Crystal & Symmetry & Case & Method & Remark & Result \\
\hline
Co$_{3}$InN & Pm$\bar{3}$m, cubic & in the unit cell of Co$_{3}$PdN & HSE & - & lowest zone-center optical phonon frequency (negative if imaginary) 170.4 cm⁻¹ \\
ordered K$_{0.5}$Na$_{0.5}$SrCl$_{3}$ & R3, rhombohedral & uniaxial strain ε = +1.5% along [11$\bar{2}$0] & PBEsol+D3(BJ) & doubtful & harmonic average of the effective mass of holes over crystal directions 1.696 m_0 \\